RuPuPbO6 [P-31c, No. 163] by r2SCAN => unit cell volume (Z = 2) 270.0 Å³
CsCl-type thallium(I) bromide by PBEsol => volume of the unit cell (Z = 1) 59.65 Å³, volume per atom 29.82 Å³
PtLa4Se3 [Cmmm, No. 65] by r²SCAN+rVV10 => volume of the conventional unit cell (16 atoms) 452.0 Å³, volume per atom 28.25 Å³
1T-SiTe2 [P-3m1] by r²SCAN+rVV10 => volume of the unit cell 83.73 Å³, number of atoms in the cell 3
TaNi2Al3 [P4/mmm] by PBEsol => unit cell volume (6 atoms) 79.29 Å³
ScPtAuCu [Pmmm] by SevenNet-0 (machine-learned potential) => cell volume V (4 atoms) 64.96 Å³
Cs2SiCl2F4 [I4/mmm, No. 139] by r2SCAN => cell volume V (Z = 2) 404.4 Å³, volume per atom 22.47 Å³
Sc2H [Pna2_1, No. 33] by r2SCAN => unit-cell volume 206.0 Å³, number of atoms in the cell 12
Cu2CaO2 [I-42d, No. 122] by r2SCAN => unit cell volume (Z = 4) 304.6 Å³, volume per atom 15.23 Å³
Ir3YLaSi [R-3m, No. 166] by r2SCAN => unit cell volume (hexagonal axes) 649.1 Å³, number of formula units Z 6
RhMo2C [P6_3/mmc, No. 194] by r²SCAN+SOC => cell volume V (Z = 2) 103.6 Å³
Ni3Sn [P63/mmc] by revTPSS => volume of the unit cell (8 atoms) 99.13 Å³
yttrium antimonide (YSb) [F-43m, No. 216] by PET-OMat-S (machine-learned potential) => unit cell volume (8 atoms) 336.7 Å³
Y3Gd2SrNaO5Cl6 [Cm, No. 8] by HSE06 => cell volume V 800.3 Å³, number of formula units Z 2
HgGeSb2Te5 [P3m1, No. 156] by rev-vdW-DF2 => conventional cell volume (Z = 1) 272.1 Å³
GaAlP2 [P-4m2, No. 115] by PBE+D3(BJ) => unit-cell volume 81.99 Å³, number of formula units Z 1, volume per atom 20.50 Å³
rubidium metasilicate (Rb2SiO3) [P2_1/c, No. 14] by r2SCAN => volume of the unit cell (72 atoms) 1353 Å³
InCu2Pd4Y [R-3m, No. 166] by PET-OMAD-S (machine-learned potential) => unit-cell volume (hexagonal axes) 378.2 Å³, number of atoms in the cell 24
TiSnSr2O6 [Pmm2, No. 25] by PBE => cell volume V (10 atoms) 131.4 Å³
Sn4GeSi3 [P3m1, No. 156] by PBEsol => cell volume (8 atoms) 215.9 Å³
PbAg2 [P6/mmm, No. 191] by MACE-MPA-0 (machine-learned potential) => volume of the conventional unit cell 69.18 Å³, number of formula units Z 1, volume per atom 23.06 Å³
Mg2Ni2Al [Immm] by PBEsol => cell volume (10 atoms) 150.5 Å³
ReMoS2Se2 [Cm, No. 8] by PBE+D3(BJ) => unit cell volume (12 atoms) 216.8 Å³
SrLi3P2 [C2/m, No. 12] by r2SCAN => unit cell volume (24 atoms) 439.2 Å³
Sn5GeSi2C2 [Cm, No. 8] by PET-MAD-S 1.6 (machine-learned potential) => cell volume V 445.8 Å³, number of formula units Z 2
NbScFe2O6 [P1, No. 1] by r²SCAN+U => unit-cell volume 113.3 Å³, number of formula units Z 1
PbMn6Ge [P-6m2, No. 187] by SevenNet-0 (machine-learned potential) => conventional cell volume 109.8 Å³, number of formula units Z 1
Ta2AsP3 [P1, No. 1] by LDA => unit cell volume (6 atoms) 95.08 Å³, volume per atom 15.85 Å³
ZnAuZr2 [Cmmm, No. 65] by r²SCAN+rVV10 => conventional cell volume (8 atoms) 150.3 Å³
GaAgOS [P2_1/c, No. 14] by PBEsol => volume of the conventional unit cell 284.7 Å³, number of formula units Z 4, volume per atom 17.79 Å³
RbCsSb2F8 [C2, No. 5] by PBEsol => unit-cell volume 492.0 Å³, number of atoms in the cell 24, volume per atom 20.50 Å³
NaOH·H2O [Pca2_1, No. 29] by r²SCAN+rVV10 => cell volume 205.9 Å³, number of atoms in the cell 24, volume per atom 8.580 Å³